- Mn$_{2}$Mg$_{3}$Si$_{4}$O$_{14}$ in No. 15: r2SCAN+U unit cell volume 1041 Å³, number of atoms in the cell 92, volume per atom 11.31 Å³
- WLuMgCaO$_{6}$ in No. 8: SevenNet-0 (machine-learned potential) unit cell volume (20 atoms) 251.6 Å³
- SnOs$_{2}$Dy$_{2}$ in No. 15: PBEsol unit cell volume (Z = 4) 424.6 Å³
- Li3Fe3TeO8 in R-3m: CHGNet 0.3.0 (machine-learned potential) unit cell volume (hexagonal axes) 490.7 Å³, number of atoms in the cell 45, volume per atom 10.90 Å³
- Li$_{3}$OI in No. 221: PET-MAD-S 1.6 (machine-learned potential) unit cell volume 70.69 Å³, number of formula units Z 1
- ZnC$_{2}$O$_{4}$·2H$_{2}$O in No. 15: r2SCAN+rVV10 unit cell volume (52 atoms) 463.3 Å³
- SnZn$_{2}$PCl$_{3}$ in No. 123: PBE unit cell volume 158.5 Å³, number of formula units Z 1
- Zr$_{2}$HfS$_{6}$ in No. 162: SCAN+rVV10 unit cell volume 204.7 Å³, number of formula units Z 1
- Be$_{2}$Si$_{9}$S$_{20}$ in No. 121: HSE06 unit cell volume 1489 Å³, number of atoms in the cell 62
- Bi$_{6}$Sn$_{3}$Ce$_{2}$La in No. 12: PET-OMat-S (machine-learned potential) unit cell volume 708.5 Å³, number of formula units Z 2, volume per atom 29.52 Å³
- Ni2GeAs in R-3m: r2SCAN+rVV10 unit cell volume (hexagonal axes) 365.0 Å³, number of formula units Z 6
- CsBaI3 in Cmcm: r2SCAN+rVV10 unit cell volume 1012 Å³, number of formula units Z 4
- AlAcLi$_{2}$Te$_{2}$SeS in No. 8: PBEsol unit cell volume 392.6 Å³, number of formula units Z 2
- HfCrCN in No. 43: PBEsol (remark: doubtful: it relaxed to a cell whose proportions differ from the given one's by over 8%) unit cell volume 333.0 Å³, number of atoms in the cell 32, volume per atom 10.40 Å³
- TiZr$_{2}$Mo$_{2}$N$_{5}$ in No. 166: MACE-MPA-0 (machine-learned potential) unit cell volume (hexagonal axes) 331.6 Å³, number of formula units Z 3
- bcc elemental tantalum: LDA unit cell volume (2 atoms) 34.27 Å³
- Ga2Se3 in P6122: PBEsol unit cell volume (Z = 6) 738.6 Å³
- InBPSb in Pmm2: PBE unit cell volume 88.27 Å³, number of atoms in the cell 4, volume per atom 22.07 Å³
- lead(II) zirconate in No. 99: PBEsol unit cell volume 72.03 Å³, number of formula units Z 1
- Zr3SeS2 in R32: WC unit cell volume (hexagonal axes, 18 atoms) 328.5 Å³
- Co$_{2}$TbKF$_{8}$ in No. 97: PBE+U unit cell volume 352.6 Å³, number of formula units Z 2
- TaHfSi$_{3}$C$_{5}$ in No. 8: SevenNet-l3i5 (machine-learned potential) unit cell volume (Z = 2) 243.6 Å³
- TiBr3Cl in C2: LDA unit cell volume 517.8 Å³, number of formula units Z 4
- VMnRbF$_{6}$ in No. 149: MACE-MPA-0 (machine-learned potential) unit cell volume (9 atoms) 168.9 Å³